{"formula": "Ca2ScPt2", "sg": "C2/c", "xc": "r2SCAN", "distance to the convex hull [meV atom⁻¹]": 55, "crystal binding energy relative to isolated atoms [eV/atom]": 4.87, "total density of states (TDOS) at EF [per eV per atom]": 0.55, "unrenormalized Sommerfeld coefficient γ0 [mJ/(mol K²)]": 6.50, "mass density [g/cm3]": 7.09, "DFT+SOC formation energy [eV/atom]": -0.932}
{"formula": "Ru2Pt2CuAgAl12", "sg": "I4mm, tetragonal", "xc": "PBEsol+DMFT", "Sommerfeld coefficient [mJ/(mol K²)]": 12.83}
{"formula": "betaI-lithium cobalt silicate (Li2CoSiO4)", "xc": "r2SCAN+U", "phonon contribution to the entropy (T = 50 K) [J/(mol K)]": 4.8, "phonon contribution to the entropy (T = 100 K) [J/(mol K)]": 22.4, "phonon contribution to the entropy (T = 200 K) [J/(mol K)]": 70.4, "phonon contribution to the entropy (T = 298 K) [J/(mol K)]": 117.6, "phonon contribution to the entropy (T = 600 K) [J/(mol K)]": 228.8, "phonon contribution to the entropy (T = 1000 K) [J/(mol K)]": 324.0}
{"formula": "BaNiMo2O8", "sg": "R-3, rhombohedral", "xc": "r2SCAN+U", "CV at 50 K [J/(mol K)]": 55, "CV at 100 K [J/(mol K)]": 118, "CV at 200 K [J/(mol K)]": 190, "CV at 298 K [J/(mol K)]": 227, "CV at 600 K [J/(mol K)]": 274, "CV at 1000 K [J/(mol K)]": 289}
{"formula": "Cs3AgPd2F9", "sg": "P-3m1", "xc": "r2SCAN", "distance to the convex hull [meV atom⁻¹]": 15, "crystal binding energy relative to isolated atoms [eV/atom]": 3.53, "total density of states (TDOS) at EF [per eV per atom]": 0.22, "unrenormalized Sommerfeld coefficient γ0 [mJ/(mol K²)]": 7.8, "mass density [g/cm3]": 5.82}
{"formula": "HfNbC", "sg": "Fmmm", "xc": "PBEsol+DMFT", "Sommerfeld coefficient [mJ/(mol K²)]": 3.447}
{"formula": "CuRuO3", "sg": "P2/m, monoclinic", "xc": "PET-OMat, harmonic, at constant volume, on a structure that the potential relaxed and DFT didn't", "lattice specific heat Cv at 298 K (harmonic phonons, ML potential) [J/(mol K)]": 95.5}
{"formula": "La4Ag2In5", "sg": "P2/m, monoclinic", "xc": "r2SCAN", "distance to the convex hull [meV atom⁻¹]": 114, "crystal binding energy relative to isolated atoms [eV/atom]": 3.54, "total density of states (TDOS) at EF [per eV per atom]": 0.79, "unrenormalized Sommerfeld coefficient γ0 [mJ/(mol K²)]": 20.5, "mass density [g/cm3]": 7.25}
{"formula": "amorphous In2O3–SiO2 (80.2 mol% In2O3, 19.8 mol% SiO2)", "xc": "r2SCAN+rVV10", "remark": "a learned potential made the glass", "phonon entropy at room temperature [k_B per atom]": 2.61, "zero-point energy [meV atom⁻¹]": 65.1}
{"formula": "Cs2Hg3ZnF12", "sg": "R-3m", "xc": "r2SCAN", "distance to the convex hull [meV atom⁻¹]": 35, "crystal binding energy relative to isolated atoms [eV/atom]": 2.77, "total density of states (TDOS) at EF [per eV per atom]": 0.25, "unrenormalized Sommerfeld coefficient γ0 [mJ/(mol K²)]": 10.8, "mass density [g/cm3]": 5.62, "DFT+SOC formation energy [eV/atom]": -1.954}
{"formula": "La4NiPt3Si4", "sg": "C2, monoclinic", "case": "at 1.5 GPa", "xc": "PBEsol+DMFT", "Sommerfeld coefficient [mJ/(mol K²)]": 20.04}
{"formula": "SrSc4Cu5", "sg": "P4/mmm, tetragonal", "xc": "r2SCAN", "distance to the convex hull [meV atom⁻¹]": 64, "crystal binding energy relative to isolated atoms [eV/atom]": 3.91, "total density of states (TDOS) at EF [per eV per atom]": 0.68, "unrenormalized Sommerfeld coefficient γ0 [mJ/(mol K²)]": 15.9, "mass density [g/cm3]": 5.28}
{"formula": "Hf2VS6", "sg": "R-3, rhombohedral", "case": "at 2 GPa", "xc": "PBEsol+DMFT", "Sommerfeld coefficient [mJ/(mol K²)]": 39.897}
{"formula": "HfTaNiSi2", "sg": "C2/m, monoclinic", "xc": "r2SCAN", "distance to the convex hull [meV atom⁻¹]": 34, "crystal binding energy relative to isolated atoms [eV/atom]": 6.44, "total density of states (TDOS) at EF [per eV per atom]": 0.44, "unrenormalized Sommerfeld coefficient γ0 [mJ/(mol K²)]": 5.20, "mass density [g/cm3]": 10.74, "DFT+SOC formation energy [eV/atom]": -0.781}
{"formula": "Y5Ir4Si10", "sg": "P4/mbm, tetragonal", "xc": "a learned potential, harmonic, on a structure that the potential relaxed and DFT didn't", "upper-to-lower edge frequency ratio of the lowest phonon band gap (machine-learning potential, 1 if no gap)": 1.06, "vibrational zero-point energy calculated with a machine learning force field [meV atom⁻¹]": 40.6, "S_vib (298 K, MLIP) [J/(mol K)]": 547}
{"formula": "wolframite-type ScNbO4", "sg": "P2/c", "xc": "r2SCAN", "frequency of the lowest Γ-point optical mode (negative values denote imaginary frequencies) [1/cm]": 140.3, "mean coefficient of linear thermal expansion at room temperature [ppm/K]": 3.918, "Grüneisen parameter at room temperature": 0.784, "molar heat capacity at constant pressure and 300 K [J/(mol K)]": 112.26, "S at 298.15 K [J/(mol K)]": 101.34}